hybrid HSE06, quasi-harmonic to first order, at constant pressure, with the electrons' part, if any run on DyFeO₃ (dysprosium orthoferrite) in R3c, no. 161 finished: heat capacity at constant pressure at 300 K by HSE06 = 100.0 J/(mol K)